Simulation summary

monoclinic copper magnesium vanadium oxide (CuMgV2O7) (P2/c) by r²SCAN -> total magnetic moment 0.00 μB/formula unit
orthorhombic titanium molybdenum boride (TiMoB2) (Amm2) by r²SCAN -> net magnetic moment 0.00 μB per formula unit
AgCoGaF6 (P321) by PBE+U (remark: another spin order may be lower) -> total spin moment 3.00 μB/formula unit
rhombohedral Ca2TiSn(SO4)6 (R3) by r2SCANh -> total spin moment per formula unit 0.00 μB
tetragonal CaLuPt intermetallic (I4/mmm) by r²SCAN -> total magnetic moment per formula unit 0.00 μB
orthorhombic sodium copper scandium fluoride (Na2CuScF7) (Pnma) by r2SCAN+U -> net magnetic moment 0.00 μB per formula unit
orthorhombic francium niobium nickel sulfide (Fr2NbNiS4) (Fddd) by r2SCAN+rVV10 -> net magnetic moment 0.00 μB per formula unit
GdPt2Si2 (P4/nmm) by BEEF-vdW (remark: other calculations of this phase find no net moment) -> total spin moment per formula unit 7.00 μB
cubic PbNdZnTaO6 (F-43m) by B3LYP (remark: another spin order may be lower) -> magnetic moment 2.98 μB/formula unit
orthorhombic TaV3SiTe4 (Ama2) by PBEsol -> total magnetization per formula unit 0.00 μB
orthorhombic LiBO (Pnma) by PBE -> magnetic moment per formula unit 0.00 μB
monoclinic HfB2O5 (P21) by r²SCAN -> net moment 0.00 μB/formula unit
D019 Mn3Ge by HSE06 -> net magnetic moment 12.69 μB per formula unit
ZrB (R-3m) by r²SCAN -> net magnetic moment 0.00 μB per formula unit
tetragonal lanthanum copper arsenide (LaCu2As2) (I4/mmm) by r²SCAN -> total spin moment 0.00 μB per formula unit
orthorhombic HfNCl (Pmmn) by HSE06+D3 -> net magnetic moment 0.00 μB per formula unit